First-principles data

Zr2NiBi [P2_1/m, no. 11] by r2SCAN -> net moment 0.00 μB per atom
MgCrIr4Ga2 [P4/mmm, no. 123] by r2SCAN -> states at the Fermi level 0.21 per eV per atom
barium metaplumbate [C2/m, no. 12] by HSE06 -> computed smallest direct gap 2.610 eV
Ba3MoO6 [Fm-3m, no. 225] by r2SCAN -> volume 17.2 Å³ per atom
β-strontium orthosilicate [P2_1/c, no. 14] by r2SCAN -> nearest neighbours (Si–O) 1.62 Å, nearest neighbours (Sr–O) 2.40 Å
Sc2NiIrGa4 [Amm2, no. 38] by r2SCAN -> plasma frequency 4.14 eV, rms Fermi velocity 4.54 ×10⁵ m/s, resistivity times mean free path 13.9 ×10⁻¹⁶ Ω m², lowest plasma frequency 3.43 eV, highest plasma frequency 4.99 eV, resistivity times mean free path along best axis 10.1 ×10⁻¹⁶ Ω m²
Mg5Te4S [I-4m2, no. 119] by r2SCAN+rVV10 and r2SCAN -> strongest Raman line 275 cm-1, strongest Raman line percent of area 60, strongest Raman line efficiency 190 ×10⁻⁹ per cm per sr, total Raman efficiency 320 ×10⁻⁹ per cm per sr, mean electronic permittivity 4.83
RbTlBeCl4 [P2_1/m, no. 11] by r2SCAN+rVV10 -> energy above hull 11 meV/atom, cohesive energy 3.56 eV/atom, density 3.91 g/cm³, formation energy with spin-orbit coupling -1.771 eV/atom
SrAgSi [P63/mmc], on the lattice of SrCuSi by HSE06 -> lowest optical phonon at the zone centre (negative if imaginary) 73.93 cm⁻¹
wurtzite GaN [P63mc], Zn on Ga's site next to interstitial F by HSE06 (remark: Zn_Ga–F_i(+1) can rearrange into a lower defect; Zn_Ga–F_i can rearrange into a lower defect; shallow levels aren't counted) -> highest stable charge 1 e
CrP2O7 [P2_1/c, no. 14] by r2SCAN+U -> net moment 0.20 μB per atom
CsLiAmO3 [Cmcm] by r2SCAN -> sizes of spin moments (with spin-orbit coupling, Am) 4.55 μB, net spin moment (with spin-orbit coupling) 4.84 μB per formula unit
Sr2GeO4 [Pna21], Al on Ge's site, site 4a at 0.24 0.72 0.49 by r2SCAN with HSE06 band edges -> zero phonon line (electron capture at charge 0) 4.03 eV, relaxation energy (electron capture at charge 0) 1.38 eV, mean phonon energy (electron capture at charge 0) 53 meV, lower bound on the Huang Rhys factor (electron capture at charge 0) 26.2, classical barrier to nonradiative capture (electron capture at charge 0) 1.27 eV, emission peak if radiative (electron capture at charge 0) 2.65 eV
ZrTiNi2Ge4 [P4mm], at 15 GPa by HISS -> volume 13.8 Å³ per atom
Sr2OTe [P4/nmm, no. 129], p-type transport by HSE06 + SOC -> Seebeck coefficient at 600 K (doping 1e+18 per cm³) 627 μV/K, Seebeck coefficient at 600 K (doping 1e+19 per cm³) 429 μV/K, Seebeck coefficient at 600 K (doping 1e+20 per cm³) 234 μV/K, Seebeck coefficient at 600 K (doping 1e+21 per cm³) 82 μV/K
KBaScF6 [P-31c] by r2SCAN shifted to the HSE06 gap -> refractive index at long wavelengths 1.43, electronic permittivity 2.05, refractive index at 589 nm 1.44, birefringence at long wavelengths 0.013, birefringence at 589 nm 0.013, Abbe number 84
MgZn2Cl6 [C2/m, no. 12], -0.75% biaxial strain in the (001) plane by HSE06 -> computed band gap 5.96 eV
CsTl3Br8 [P-3m1, no. 164] by r2SCAN+rVV10 -> energy above hull 91 meV/atom, cohesive energy 2.47 eV/atom, density 3.95 g/cm³, formation energy with spin-orbit coupling -0.810 eV/atom
La2Ir5Cu5 [Pmmm, no. 47] by r2SCAN -> volume 16.4 Å³ per atom
Mg3Pd4Zn4 [I4/mmm, no. 139] by r2SCAN -> energy of formation -0.51 eV per atom
ZrPt2S2Te4 [P3m1, no. 156] by r2SCAN+rVV10+SOC -> volume 24.2 Å³ per atom
BeInAlTeSe3 [P1, no. 1] by rVV10 (remark: doubtful: it includes the strain energy of another functional's geometry) -> energy of formation -0.59 eV per atom
β-W(100)/SrTe(100) by r2SCAN+rVV10 (remark: this method failed a lab check: work of separation) -> work of separation 1.45 J/m²
ZrNbO4F [P222_1, no. 17] by r2SCAN -> strongest infrared line 478 cm-1, strongest infrared line's intensity 1775 km/mol, total infrared intensity 9785 km/mol, highest polar longitudinal frequency 930 cm-1